* CsNaMnCl<sub>4</sub>Br<sub>2</sub> in I-4m2: TASK (remark: another spin order may be lower) total magnetic moment per formula unit 3.00 μB
* Lu<sub>3</sub>O<sub>4</sub>F in C2/m: r²SCAN total magnetic moment per formula unit 0.00 μB
* ZrNbTi2O8 in C222: revPBE total magnetic moment per formula unit 0.49 μB
* 312 MAX phase Ti<sub>3</sub>SnC<sub>2</sub>: r²SCAN total magnetic moment per formula unit 0.00 μB
* RuIrO<sub>3</sub> in Pm: r²SCAN total magnetic moment per formula unit 0.00 μB
* Li5Fe4Co2As6 in Cmm2: r²SCAN total magnetic moment per formula unit 0.00 μB
* Fe3O(TeO3)3Cl in P21/c: r2SCAN+U total magnetic moment per formula unit 0.00 μB
* FeTe in P63/mmc: HSEsol (remark: other calculations of this phase find no net moment) total magnetic moment per formula unit 3.08 μB
* Mn<sub>2</sub>Al<sub>3</sub>Si<sub>3</sub>O<sub>11</sub>(OH)<sub>3</sub> in P2<sub>1</sub>/m: LAK (remark: in its own antiferromagnetic order) total magnetic moment per formula unit 0.00 μB
* MnPtSe<sub>4</sub> in C2/m: rev-vdW-DF2 (remark: other calculations of this phase find no net moment) total magnetic moment per formula unit 2.7 μB
* RePtSe<sub>2</sub>Te<sub>2</sub> in P-3m1: r2SCAN+rVV10 (remark: another spin order may be lower) total magnetic moment per formula unit 1.61 μB
* AuGaTe in R3m: r²SCAN total magnetic moment per formula unit 0.00 μB
* FePd<sub>3</sub> in Pmmm: WC (remark: another spin order may be lower) total magnetic moment per formula unit 3.98 μB
* MgSn<sub>2</sub>Sb<sub>2</sub> in Cmc2<sub>1</sub>: r2SCAN+rVV10 total magnetic moment per formula unit 0.00 μB
* CoMg<sub>4</sub>O<sub>5</sub> in Immm: DFT-LDA (remark: another spin order may be lower) total magnetic moment per formula unit 3.00 μB
* Mn3SiO8 in P-3m1: r²SCAN total magnetic moment per formula unit 0.00 μB